[r2SCAN] WCuAl (P3112): cell volume V (Z = 3) = 127.9 Å³
[r2SCAN+rVV10] C₂H₂N₂O (Pnma): cell volume V (28 atoms) = 298.4 Å³
[PBE+D3(BJ)] lithium hydroxide (R3m): cell volume V (hexagonal axes) = 67.22 Å³, number of atoms in the cell = 9
[PBEsol] MgCoIrSn (F4̄3m): cell volume V = 236.7 Å³, number of formula units Z = 4